Computed values

r2SCAN meta-GGA run on tetragonal KAg₂PS₄ (space group I4̄2m, tetragonal) finished: maximum Pockels coefficient r_max = 4.93 pm/V, maximum electro-optic figure of merit n³r = 60.5 pm/V, largest electro-optic n³r normalised to the permittivity along the field = 6.55 pm/V
r2SCAN meta-GGA run on orthorhombic Ti (space group Fmmm, orthorhombic) finished: shear modulus G = 24.5 GPa, elastic modulus = 67.7 GPa, lateral contraction ratio ν = 0.38, ρ = 4.51 g/cm³, K = 89.6 GPa, universal anisotropy factor AU = 10; vs experimental value: Ti (alpha, hcp, P63/mmc): Poisson's ratio 0.33 (commercially pure); Ti (hcp, P63/mmc): Young's modulus 110 GPa; Ti (α (hcp), P63/mmc): bulk modulus 108.4 GPa (293 K); Ti (α, P63/mmc): shear modulus 45.6 GPa; Ti (α, hexagonal close-packed, P63/mmc): density 4.51 g/cm³ (298 K)
r2SCAN meta-GGA run on rhombohedral Sr₂Ag₁₂In₅ (space group R3̄m, rhombohedral) finished: V/N = 21.4 Å³ per atom
r2SCAN+rVV10 run on triclinic Cd(N₂H₅)₂(SO₄)₂ (space group P1̄, triclinic) finished: Vzz at the Cd nucleus = -9.76 ×10²¹ V/m², Cd-site field-gradient asymmetry parameter = 0.47, Vzz at the S nucleus = 0.34 ×10²¹ V/m², S-site field-gradient asymmetry parameter = 0.55, unsigned quadrupole coupling constant (QCC) of S = 0.565 MHz, S NQR frequency ν_NQR (highest line) = 0.296 MHz
r2SCAN+U run on triclinic BiNiO(AsO₄) (space group P1̄, triclinic) finished: spacing between the uppermost valence band and the next one of like spin = 0.05 eV
vdW-DF2 run on La3Ni3Ge2, (001) film, about 8 Å thick (on the ordered crystal's own axes), with Y for the outermost La finished: work function = 4.67 eV
r2SCAN meta-GGA run on monoclinic La₂Ag₃Sn₂ (space group C2/m, monoclinic) finished: imaginary dielectric function ε2 (interband only) at 0.5 eV = 35, imaginary dielectric function ε2 (interband only) at 0.75 eV = 29, imaginary dielectric function ε2 (interband only) at 1 eV = 28, imaginary dielectric function ε2 (interband only) at 1.25 eV = 27, imaginary dielectric function ε2 (interband only) at 1.5 eV = 21, imaginary dielectric function ε2 (interband only) at 2 eV = 17
r2SCAN+U run on triclinic Y₁₆TiMo₁₅O₄₈ (space group P1̄, triclinic) finished: net magnetization = 0.03 μB/atom